r2SCAN meta-GGA predicts that Dy3 N1 S3 (Pnma) has a field gradient Vzz (N) of 1.12 ×10²¹ V/m², a field gradient's asymmetry (N) of 0.82, a quadrupole coupling size (N) of 0.555 MHz and a highest NQR line (N) of 0.530 MHz.